Calculated properties

## Re2U (space group Cmcm), +1% biaxial strain parallel to (001)
TASK results
calculated band gap: 0.00 eV

## Cu4BaS4 (space group I4/m)
DFT-HSE06 results
calculated band gap: 0.00 eV

## Cd2SnO4 (space group Pbam)
GW (G0W0@r2SCAN) results
calculated band gap: 1.72 eV

## CoMnO4 (space group Imma)
DFT-HSE06 results
remark: doubtful
calculated band gap: 2.57 eV

## Mo2SrGe2C (space group P4/mmm)
DFT-r2SCAN results
calculated band gap: 0.00 eV

## Sc6Bi3Te2S (space group C2/m)
HISS+SOC results
calculated band gap: 0.00 eV

## Bi2Sc3Sb (space group Immm)
DFT-HSE06 results
calculated band gap: 0.00 eV

## Ni2Sc2Si3 (space group Cmcm)
DFT-r2SCAN results
calculated band gap: 0.00 eV